Simulation summary

According to GGA-PBEsol, iron (Fe) (Fm-3m, cubic) (remark: doubtful) has a volume of the conventional unit cell (4 atoms) of 39.36 Å³.
According to r²SCAN, H4K6O5 (P6_3mc, hexagonal) has a volume of the conventional unit cell of 465.6 Å³ and a number of formula units Z of 2.